{"formula": "Ca3Au2As", "sg": "P-3m1, No. 164", "xc": "DFT-r2SCAN", "volume-normalized absorption cross section of a small nanosphere in water (400–700 nm) [μm²/μm³]": 22, "volume-normalized absorption cross section of a small nanosphere in water (700–1350 nm) [μm²/μm³]": 9.2}
{"formula": "Hf2ZnN", "sg": "Cmcm", "xc": "DFT-r2SCAN", "volume-normalized absorption cross section of a small nanosphere in water (400–700 nm) [μm²/μm³]": 15, "volume-normalized absorption cross section of a small nanosphere in water (700–1350 nm) [μm²/μm³]": 5.3}
{"formula": "Ti5Ir4Cu", "sg": "P4/mmm", "xc": "DFT-r2SCAN", "volume-normalized absorption cross section of a small nanosphere in water (400–700 nm) [μm²/μm³]": 11, "volume-normalized absorption cross section of a small nanosphere in water (700–1350 nm) [μm²/μm³]": 7.4}
{"formula": "CoNiZn2", "sg": "I4/mmm, No. 139", "xc": "DFT-r2SCAN", "volume-normalized absorption cross section of a small nanosphere in water (400–700 nm) [μm²/μm³]": 20, "volume-normalized absorption cross section of a small nanosphere in water (700–1350 nm) [μm²/μm³]": 4.3}
{"formula": "V5S4", "sg": "I4/m", "xc": "DFT-r2SCAN", "volume-normalized absorption cross section of a small nanosphere in water (400–700 nm) [μm²/μm³]": 15, "volume-normalized absorption cross section of a small nanosphere in water (700–1350 nm) [μm²/μm³]": 4.2}
{"formula": "CaYMgAl", "sg": "P4mm, No. 99", "xc": "DFT-r2SCAN", "volume-normalized absorption cross section of a small nanosphere in water (400–700 nm) [μm²/μm³]": 20, "volume-normalized absorption cross section of a small nanosphere in water (700–1350 nm) [μm²/μm³]": 5.9}
{"formula": "RhPdCu6", "sg": "P4/mmm", "xc": "DFT-r2SCAN", "volume-normalized absorption cross section of a small nanosphere in water (400–700 nm) [μm²/μm³]": 18, "volume-normalized absorption cross section of a small nanosphere in water (700–1350 nm) [μm²/μm³]": 4.9}
{"formula": "Zn5Ga7", "sg": "C2/m, No. 12", "xc": "DFT-r2SCAN", "volume-normalized absorption cross section of a small nanosphere in water (400–700 nm) [μm²/μm³]": 4.7, "volume-normalized absorption cross section of a small nanosphere in water (700–1350 nm) [μm²/μm³]": 1.5}